{"compound": "tetragonal ZrBr₄", "space_group": "I4/mmm", "method": "r2SCAN+rVV10", "cell volume [Å³]": 312.2, "number of formula units Z": 2}
{"compound": "tetragonal Sn₃AsP₂", "space_group": "I4/mmm", "method": "r2SCAN meta-GGA", "cell volume [Å³]": 266.4, "number of formula units Z": 2}
{"compound": "epsilon-InSe", "space_group": "P-6m2", "method": "PBE+D3", "cell volume (8 atoms) [Å³]": 241.2}
{"compound": "monoclinic Na₂TlInS₄", "space_group": "P2/m", "method": "r2SCAN meta-GGA", "cell volume [Å³]": 173.0, "number of atoms in the cell": 8, "volume per atom [Å³]": 21.62}
{"compound": "orthorhombic Sc₂InB₂", "space_group": "Cmmm", "method": "r2SCAN meta-GGA", "cell volume [Å³]": 146.4, "number of formula units Z": 2}
{"compound": "La", "space_group": "I-43m", "method": "r2SCAN+rVV10", "cell volume (58 atoms) [Å³]": 2046}
{"compound": "orthorhombic VNbO₄", "space_group": "Cmmm", "method": "r2SCAN meta-GGA", "cell volume [Å³]": 132.3, "number of formula units Z": 2}
{"compound": "Sc3HfZr2Ir6", "space_group": "Cmmm", "method": "DFT (PBEsol)", "cell volume [Å³]": 402.4, "number of atoms in the cell": 24}
{"compound": "SnTeS4", "space_group": "P2/m", "method": "optB88-vdW", "cell volume [Å³]": 146.1, "number of atoms in the cell": 6}
{"compound": "rhombohedral BaSrNF", "space_group": "R3m", "method": "DFT-LDA", "cell volume (hexagonal axes, 12 atoms) [Å³]": 232.0}
{"compound": "Hf2ZrCo3", "space_group": "Cmmm", "method": "r2SCAN meta-GGA", "cell volume [Å³]": 193.6, "number of atoms in the cell": 12}
{"compound": "trigonal BeNiO₂", "space_group": "P3m1", "method": "SevenNet-0 (machine-learned potential)", "cell volume (4 atoms) [Å³]": 36.97}
{"compound": "hexagonal LiAl₂(OH)₆Cl", "method": "r2SCAN+rVV10", "cell volume (Z = 2) [Å³]": 317.1, "volume per atom [Å³]": 9.910}
{"compound": "anti-CdI2-type Ag₂F", "method": "DFT-LDA", "cell volume [Å³]": 40.82, "number of formula units Z": 1}
{"compound": "V3NiC", "space_group": "P21/m", "method": "r2SCAN meta-GGA", "cell volume [Å³]": 113.2, "number of atoms in the cell": 10, "volume per atom [Å³]": 11.32}
{"compound": "orthorhombic Cd₄MnSe₂Te₃", "space_group": "Imm2", "method": "PET-OMat-S (machine-learned potential)", "remark": "not the ground state", "cell volume (20 atoms) [Å³]": 655.1}
{"compound": "Mg4HgSeTe4", "space_group": "Imm2", "method": "MS1", "cell volume (20 atoms) [Å³]": 658.9}
{"compound": "monoclinic InGa₅Al₂As₈", "space_group": "C2", "method": "DFT (PBEsol)", "cell volume [Å³]": 746.8, "number of atoms in the cell": 32, "volume per atom [Å³]": 23.34}
{"compound": "monoclinic TaCl₃Br", "space_group": "C2/m", "method": "SevenNet-0+D3(BJ) (machine-learned potential)", "cell volume [Å³]": 521.2, "number of atoms in the cell": 20}
{"compound": "BaTiO3", "space_group": "Amm2", "method": "RPBE", "cell volume (Z = 2) [Å³]": 140.5}
{"compound": "tetragonal Sr₄GeTeSe₄", "space_group": "I4/m", "method": "DFT (PBEsol)", "cell volume [Å³]": 589.9, "number of atoms in the cell": 20}
{"compound": "hexagonal Zr₁₂C₆As₂PSe₃", "space_group": "P-62m", "method": "HSE06 hybrid DFT", "cell volume [Å³]": 387.0, "number of formula units Z": 1}
{"compound": "orthorhombic Zr₆Co₂In", "space_group": "Immm", "method": "r2SCAN meta-GGA", "cell volume (36 atoms) [Å³]": 732.6, "volume per atom [Å³]": 20.35}
{"compound": "wurtzite BP", "method": "PET-OMat-S (machine-learned potential)", "cell volume (4 atoms) [Å³]": 47.09, "volume per atom [Å³]": 11.77}